Simulation summary

compound & space group & functional & calculated density [g/cm^3] & ΔE vs. competing phases [meV/atom] & cohesion energy [eV per atom] \\
\hline
yttrium palladium hydride (YPdH3) & No. 187 & DFT (r2SCAN) & 5.62 & 123 & 3.56 \\